Computed values

## Zn₂GeSiAs₄ (space group I4̄2m)
HSE06 + spin-orbit coupling results
Seebeck tensor component Saa at 300 K without doping: -202 uV/K
Seebeck tensor component Saa at 600 K without doping: -157 uV/K
Seebeck tensor component Saa at 900 K without doping: -117 uV/K
intrinsic c-axis thermopower at 300 K: -261 uV/K
intrinsic c-axis thermopower at 600 K: -133 uV/K
intrinsic c-axis thermopower at 900 K: -78 uV/K

## Cu₂InBS₄ (space group I4̄)
r2SCAN + spin-orbit coupling results
intrinsic Seebeck coefficient at 900 K: -612 uV/K

## ZnIr₂S₄ (space group Fd3̄m)
r2SCAN + spin-orbit coupling results
remark: The undoped crystal's own electrons and holes change the coefficient by 10 μV/K or more up to 10¹⁸ per cm³ at 900 K, and the second set's often at heavier doping and lower temperature too. Those values hang on the gap, and on giving electrons and holes the same relaxation time. r2SCAN usually makes a gap too narrow. HSE06 gives these bands a gap of 2.13 eV
intrinsic Seebeck coefficient at 900 K: -421 uV/K

## CuHg₂InS₄ (space group Pmn2₁)
HSE06 + spin-orbit coupling results
Seebeck tensor component Saa at 600 K without doping: -492 uV/K
Seebeck tensor component Saa at 900 K without doping: -326 uV/K
Seebeck coefficient Sb of the undoped material at 600 K: -496 uV/K
Seebeck coefficient Sb of the undoped material at 900 K: -325 uV/K
intrinsic c-axis thermopower at 600 K: -518 uV/K
intrinsic c-axis thermopower at 900 K: -337 uV/K

## stannite CZGeSe (space group I4̄2m)
r2SCAN + spin-orbit coupling results
remark: The undoped crystal's own electrons and holes change the coefficient by 10 μV/K or more up to 10¹⁹ per cm³ at 300 K, up to 10²⁰ at 600 K and up to 10²⁰ at 900 K, and the second set's often at heavier doping and lower temperature too. Those values, of which some even have their sign reversed, hang on the gap, and on giving electrons and holes the same relaxation time. r2SCAN usually makes a gap too narrow. HSE06 gives these bands a gap of 0.73 eV
intrinsic Seebeck coefficient at 300 K: -108 uV/K
intrinsic Seebeck coefficient at 600 K: -93 uV/K
intrinsic Seebeck coefficient at 900 K: -73 uV/K

## Cu₂HgSiSeS₃ (space group Cm)
r2SCAN + spin-orbit coupling results
remark: The undoped crystal's own electrons and holes change the coefficient by 10 μV/K or more up to 10¹⁸ per cm³ at 600 K and up to 10¹⁹ at 900 K, and the second set's often at heavier doping and lower temperature too. Those values, of which some even have their sign reversed, hang on the gap, and on giving electrons and holes the same relaxation time. r2SCAN usually makes a gap too narrow. HSE06 gives these bands a gap of 1.39 eV
intrinsic thermopower along the third most conductive direction at 300 K: -770 uV/K
intrinsic thermopower along the third most conductive direction at 600 K: -318 uV/K
intrinsic thermopower along the third most conductive direction at 900 K: -189 uV/K

## Ag₂GaAlTe₄ (space group I4̄)
r2SCAN + spin-orbit coupling results
Seebeck tensor component Saa at 600 K without doping: -519 uV/K
Seebeck tensor component Saa at 900 K without doping: -292 uV/K
intrinsic c-axis thermopower at 600 K: -438 uV/K
intrinsic c-axis thermopower at 900 K: -222 uV/K

## Cu₂CdO₄ (space group I4₁/a)
HSE06 + spin-orbit coupling results
intrinsic Seebeck coefficient at 900 K: -602 uV/K

## CaMg₂Bi₂ (space group P3̄m1)
r2SCAN + spin-orbit coupling results
remark: The undoped crystal's own electrons and holes change the coefficient by 10 μV/K or more up to 10¹⁸ per cm³ at 600 K and up to 10¹⁹ at 900 K, and the second set's often at heavier doping and lower temperature too. Those values hang on the gap, and on giving electrons and holes the same relaxation time. r2SCAN usually makes a gap too narrow. HSE06 gives these bands a gap of 0.51 eV
Seebeck tensor component Saa at 300 K without doping: -379 uV/K
Seebeck tensor component Saa at 600 K without doping: -231 uV/K
Seebeck tensor component Saa at 900 K without doping: -180 uV/K
intrinsic c-axis thermopower at 300 K: 759 uV/K
intrinsic c-axis thermopower at 600 K: 384 uV/K
intrinsic c-axis thermopower at 900 K: 259 uV/K

## Sn2Te5 (space group C2/m)
HSE06 + spin-orbit coupling results
intrinsic thermopower along the third most conductive direction at 300 K: -79 uV/K
intrinsic thermopower along the third most conductive direction at 600 K: -46 uV/K
intrinsic thermopower along the third most conductive direction at 900 K: -37 uV/K

## 1T-platinum(IV) selenide (space group P3̄m1)
HSE06 + spin-orbit coupling results
Seebeck tensor component Saa at 300 K without doping: -137 uV/K
Seebeck tensor component Saa at 600 K without doping: -140 uV/K
Seebeck tensor component Saa at 900 K without doping: -124 uV/K
intrinsic c-axis thermopower at 300 K: -46 uV/K
intrinsic c-axis thermopower at 600 K: -68 uV/K
intrinsic c-axis thermopower at 900 K: -78 uV/K

## Be₂SnGeP₄ (space group I4̄)
r2SCAN + spin-orbit coupling results
intrinsic Seebeck coefficient at 600 K: 80 uV/K
intrinsic Seebeck coefficient at 900 K: 85 uV/K

## Ag₂CuAsO₄ (space group P1)
HSE06 + spin-orbit coupling results
intrinsic Seebeck coefficient at 600 K: -685 uV/K
intrinsic Seebeck coefficient at 900 K: -496 uV/K

## FePSe (space group P21/c)
r2SCAN + spin-orbit coupling results
remark: The undoped crystal's own electrons and holes change the coefficient by 10 μV/K or more up to 10¹⁹ per cm³ at 900 K, and the second set's often at heavier doping and lower temperature too. Those values, of which some even have their sign reversed, hang on the gap, and on giving electrons and holes the same relaxation time. r2SCAN usually makes a gap too narrow
undoped Seebeck coefficient along the best-conducting direction at 600 K: -506 uV/K
undoped Seebeck coefficient along the best-conducting direction at 900 K: -438 uV/K
600 K undoped thermopower along the axis of second-highest σ: 37 uV/K
900 K undoped thermopower along the axis of second-highest σ: -30 uV/K
intrinsic thermopower along the third most conductive direction at 600 K: -479 uV/K
intrinsic thermopower along the third most conductive direction at 900 K: -332 uV/K

## BiSc₃S₆ (space group P2₁/m)
r2SCAN + spin-orbit coupling results
intrinsic Seebeck coefficient at 900 K: 474 uV/K

## CaCu₂F₈ (space group I422)
r2SCAN + spin-orbit coupling results
remark: The undoped crystal's own electrons and holes change the coefficient by 10 μV/K or more up to 10¹⁸ per cm³ at 900 K, and the second set's often at heavier doping and lower temperature too. Those values hang on the gap, and on giving electrons and holes the same relaxation time. r2SCAN usually makes a gap too narrow. HSE06 gives these bands a gap of 3.84 eV; The holes are so heavy that they may hop rather than move in bands, which the calculation assumes
intrinsic Seebeck coefficient at 900 K: -379 uV/K